When epsilon1-copper germanide is calculated with BEEF-vdW, the DOS within ~0.4 eV of EF is 0.267 states/eV per atom. We ran TM on MgCuAs (P3m1) (remark: doubtful: the average over energy may be far from the value at the Fermi level itself, and can even change the other way) and found that its DOS within ~0.4 eV of EF is 0.151 states/eV per atom. When a neutral vacant Ga site in Sc2Ga2Al (P4/mbm) (cell size N_atoms = 30) is calculated with HISS, the DOS within ~0.4 eV of EF is 0.335 states/eV per atom. We ran r2SCAN meta-GGA on BaLa2Fe (R3m) and found that its DOS within ~0.4 eV of EF is 1.243 states/eV per atom. When a Ge substitutional on Si in La3FeAl3Si2 (P31m) (substitution level 1/6) is calculated with WC, the DOS within ~0.4 eV of EF is 0.590 states/eV per atom. When Pd2Co5NiGe4 (Fmm2) is calculated with DFT (PBEsol), the DOS within ~0.4 eV of EF is 1.005 states/eV per atom, the spin polarization near the Fermi level is -59.66 %, the Hill-averaged shear modulus GH is 39.66 GPa, the Hill-averaged Young's modulus is 111.0 GPa, the maximum spin magnetic moment on a single atom is 1.000 μ_B and the Hill-averaged Poisson ratio is 0.400. We ran r2SCAN meta-GGA on FeRuN4 (P21212) and found that its DOS within ~0.4 eV of EF is 0.575 states/eV per atom. We ran DFT (PBEsol) on MnNiO2 (Cmmm) (lattice fixed to that of MgNiO2) and found that its DOS within ~0.4 eV of EF is 0.603 states/eV per atom, its spin polarization near the Fermi level is 15.46 %, its maximum phonon frequency at Γ (simulation cell) is 463.5 cm-1 and its maximum spin magnetic moment on a single atom is 3.727 μ_B. We ran r2SCAN meta-GGA on CoNi5S8 (F-43m) and found that its DOS within ~0.4 eV of EF is 0.544 states/eV per atom. We ran HSE06 hybrid DFT on Hf15B3CN11 (Cm) and found that its DOS within ~0.4 eV of EF is 0.192 states/eV per atom. When MgAg2Se4 (I4_1/a) is calculated with r²SCAN+SOC (remark: doubtful: the average over energy may be far from the value at the Fermi level itself, and can even change the other way), the DOS within ~0.4 eV of EF is 0.300 states/eV per atom. When Ni10Ag2ZnSb3 (Pmm2) (dopants close together) is calculated with HSE06 hybrid DFT, the DOS within ~0.4 eV of EF is 0.449 states/eV per atom. When Pb5Se6 (C2/m) (lattice fixed to that of Sn5Se6) is calculated with BLYP, the DOS within ~0.4 eV of EF is 0.533 states/eV per atom. When InAl2B5N8 (P3m1) is calculated with r²SCAN+D3(BJ)-ATM, the DOS within ~0.4 eV of EF is 0.184 states/eV per atom. When a Ta substitutional on Nb in YNbN2 (P6_3/mmc) (substitution level 1/8) is calculated with r²SCAN+SOC (remark: doubtful: the average over energy may be far from the value at the Fermi level itself, and can even change the other way), the DOS within ~0.4 eV of EF is 0.024 states/eV per atom. When LaAu2Ge2 (I4/mmm) is calculated with OFR2, the DOS within ~0.4 eV of EF is 0.296 states/eV per atom.